DFT results

Crystal	Symmetry	System	Method	Remark	Result	lab value
tetragonal La2 O5 Re1	I4/m	p-type transport	r2SCAN + SOC	The undoped crystal's own electrons and holes change the coefficient by 10 μV/K or more up to 10¹⁹ per cm³ at 900 K, and the second set's often at heavier doping and lower temperature too. Those values hang on the gap, and on giving electrons and holes the same relaxation time. r2SCAN usually makes a gap too narrow. HSE06 gives these bands a gap of 1.98 eV	thermopower at 900 K for a doping level of 1e+18 cm⁻³ 457 μV K⁻¹; thermopower at 900 K for a doping level of 1e+19 cm⁻³ 586 μV K⁻¹; thermopower at 900 K for a doping level of 1e+20 cm⁻³ 401 μV K⁻¹; thermopower at 900 K for a doping level of 1e+21 cm⁻³ 198 μV K⁻¹	-
orthorhombic Si2 W3 Zr1	Fmm2	-	DFT-HSE06	-	average DOS within approximately ±0.2 eV of the Fermi level 0.536 states/eV per atom	-
cubic Ag1 F6 K2 Na1	Fm-3m	-	DFT-HSE06	doubtful: a missing or small moment may come from starting with too little spin, or none	lowest optical-branch frequency at the BZ center (negative for an imaginary mode) -2140 cm^-1	-
tetragonal Cd1 N1 Rh1 Sr2	P4/mmm	uniaxial strain ε = -2% along [001]	DFT-PBEsol	-	average DOS within approximately ±0.2 eV of the Fermi level 0.398 states/eV per atom; E_strain 7.269 meV atom⁻¹; uniaxial stress (+ tensile, − compressive) -5.149 GPa	-
hexagonal Mo1 S2 Se2 W1	P-6m2	S monovacancy	r2SCAN+rVV10 with HSE06 band edges	further charges may be stable	acceptor ionization energy (0/-1) 1.00 eV; transition level ε(0/-1) measured down from the CBM 0.25 eV	-
Pt3BiSbSe2	C2/m	-	DFT-r2SCAN	-	5d-projected electron count per Pt site in the occupied bands 8.9; barycentre of the filled part of the Pt 5d band referenced to the Fermi energy -3.64 eV; 6s-projected electron count per Bi site in the occupied bands 1.9; barycentre of the filled part of the Bi 6s band referenced to the Fermi energy -11.23 eV; 6p-projected electron count per Bi site in the occupied bands 2.9; barycentre of the filled part of the Bi 6p band referenced to the Fermi energy -3.70 eV	-
hexagonal Bi3 Cu1 La5	P63/mcm	-	r2SCAN+rVV10	-	net spin magnetisation including spin-orbit coupling 2.49 μB per formula unit	-
chalcopyrite CuAlTe2	-	-	DFT-HSE06	-	calculated lowest direct bandgap 2.20 eV; calculated band-gap energy (incl. SOC) 1.99 eV	band gap 2.06 eV (approximate), band gap 2.06 eV (chalcopyrite, 300 K)
monoclinic La1 O3 Y1	C2	-	DFT-r2SCAN	signs depend on the cell's orientation	ionic Pockels tensor component r32^ion -0.42 pm/V; ionic Pockels tensor component r22^ion -0.31 pm/V; ionic Pockels tensor component r61^ion 0.14 pm/V; ionic Pockels tensor component r12^ion 0.08 pm/V; ionic Pockels tensor component r43^ion -0.09 pm/V; ionic Pockels tensor component r41^ion 0.12 pm/V	-
tetragonal Al1 La1 Pt1 Si2	I4mm	-	DFT-r2SCAN	-	elastic modulus c11 177 GPa; elastic modulus c12 69.5 GPa; elastic modulus c13 85.6 GPa; elastic modulus c33 205 GPa; elastic modulus c44 67.7 GPa; elastic modulus c66 40.5 GPa	-
hexagonal C2 S1 Sb1 Zr4 (11-20)	P-6m2	8.5 Å thick film	SG4	-	calculated band-gap energy 0.00 eV	-
orthorhombic Ni1 Rh2	Immm	-	DFT-r2SCAN	-	mean Bader basin volume V_Bader of Ni 10.5 Å³; mean Bader basin volume V_Bader of Rh 14.0 Å³	-
hexagonal K1 Sb1 Sn1	P63mc	-	r2SCAN + SOC	The undoped crystal's own electrons and holes change the coefficient by 10 μV/K or more up to 10¹⁸ per cm³ at 600 K and up to 10¹⁹ at 900 K, and the second set's often at heavier doping and lower temperature too. Those values, of which some even have their sign reversed, hang on the gap, and on giving electrons and holes the same relaxation time. r2SCAN usually makes a gap too narrow. HSE06 gives these bands a gap of 0.64 eV	undoped a-axis Seebeck coefficient at 300 K -648 μV K⁻¹; undoped a-axis Seebeck coefficient at 600 K -436 μV K⁻¹; undoped a-axis Seebeck coefficient at 900 K -353 μV K⁻¹; Seebeck coefficient along c at zero doping and T = 300 K 538 μV K⁻¹; Seebeck coefficient along c at zero doping and T = 600 K 274 μV K⁻¹; Seebeck coefficient along c at zero doping and T = 900 K 189 μV K⁻¹	-
tungstenite (WS2)	P63/mmc	P at an interstitial site, under the most favorable growth conditions for the defect	r2SCAN+rVV10 with HSE06 band edges	-	defect formation energy of the +1 charge state for EF at the valence band edge 3.95 eV; defect formation energy of the 0 charge state for EF at the valence band edge 3.73 eV; defect formation energy of the -1 charge state for EF at the valence band edge 3.83 eV	-
amorphous Ge20S27.7Si14Te38.3	-	-	a learned potential	-	ρ 3.809 g cm⁻³; atomic number density ρ0 30.112 atoms/nm³; average CN 2.717	-
La5Ag2Ga2	Cmce	-	DFT-r2SCAN	-	bulk resistivity times mean free path along the axis where the product is largest 34.2 ×10⁻¹⁶ Ω m²	-